| Compound | Space group | Functional | Result |
|---|---|---|---|
| Cu3Au-type HfRh3 | - | revPBE | unit cell volume 62.32 Å³; number of formula units Z 1 |
| SnSi4C3Ge2 | R3m | GFN1-xTB (tight binding) | unit cell volume (hexagonal axes, Z = 3) 464.5 Å³; volume per atom 15.48 Å³ |
| C14H11N3O5 | P-1 | r2SCAN+rVV10 | unit cell volume (66 atoms) 663.3 Å³ |
| tetragonal Sc5GeTe4 | I4/m, #87 | DFT (r2SCAN) | unit cell volume 496.4 Å³; number of formula units Z 2; volume per atom 24.82 Å³ |
| double perovskite Sr2YSbO6 | - | DFT (r2SCAN) | unit cell volume 281.2 Å³; number of formula units Z 2 |
| Cu4Te5Se | Pmmn | DFT (r2SCAN) | unit cell volume (20 atoms) 480.0 Å³ |
| NaGaI4 | I-4 | DFT (r2SCAN) | unit cell volume 561.9 Å³; number of atoms in the cell 12; volume per atom 46.82 Å³ |
| tetragonal cadmium tin zinc oxide CdSnZnO3 | P4mm, #99 | rev-vdW-DF2 | unit cell volume (12 atoms) 187.7 Å³; volume per atom 15.64 Å³ |
| monoclinic magnesium metavanadate | C2/m, #12 | SevenNet-0 (machine-learned potential) | unit cell volume (Z = 2) 251.7 Å³ |
| monoclinic cobalt nickel boride CoNiB2 | C2/m, #12 | SG4 | unit cell volume (Z = 4) 123.3 Å³; volume per atom 7.705 Å³ |
| hexagonal gold platinum cobalt germanide AuPt2CoGe2 | P-6m2, #187 | DFT-PBEsol | unit cell volume (6 atoms) 88.48 Å³; volume per atom 14.75 Å³ |
| orthorhombic Ta-W-Nb compound TaW3Nb2 | Cmm2, #35 | hybrid DFT (HSE06) | unit cell volume (Z = 2) 201.1 Å³ |
| monoclinic Cu-Ag-Au compound Cu10AgAu | C2/m, #12 | r2SCAN+SOC | unit cell volume (24 atoms) 299.0 Å³; volume per atom 12.46 Å³ |
| hexagonal Y-Ru compound Y5Ru3 | P6_3/mcm, #193 | DFT-PBEsol | unit cell volume 356.8 Å³; number of atoms in the cell 16 |
| SrCa3Si4 | Pmm2 | DFT (r2SCAN) | unit cell volume (8 atoms) 197.5 Å³ |
| tetragonal Li-Cu compound Li2Cu | P4/mmm, #123 | MACE-MPA-0 (machine-learned potential) | unit cell volume 89.71 Å³; number of atoms in the cell 6; volume per atom 14.95 Å³ |
| orthorhombic molybdenum carbide Mo13C10 | Immm, #71 | DFT (r2SCAN) | unit cell volume (Z = 2) 510.6 Å³ |
| tetragonal Cd2SeO | P-4m2, #115 | PBEsol+U | unit cell volume 168.9 Å³; number of formula units Z 2; volume per atom 21.11 Å³ |
| tetragonal barium lead titanium oxide BaPbTi2O6 | P4/mmm, #123 | DFT (LDA) | unit cell volume (Z = 1) 120.0 Å³ |
| monoclinic Cu2In2TeS3 | C2, #5 | DFT-PBEsol | unit cell volume 363.7 Å³; number of atoms in the cell 16 |
| orthorhombic SrAu2GeS4 | I222, #23 | DFT (LDA) | unit cell volume (16 atoms) 355.1 Å³ |
| monoclinic Al8N4As3P | Cm, #8 | DFT-PBEsol | unit cell volume 483.2 Å³; number of formula units Z 2 |
| C8H10 | P21/c | HSE06+D3 | unit cell volume (Z = 4) 628.3 Å³ |
| tetragonal Ta-Mo-W compound TaMoW2 | P4/mmm, #123 | DFT-PBE | unit cell volume 65.88 Å³; number of atoms in the cell 4 |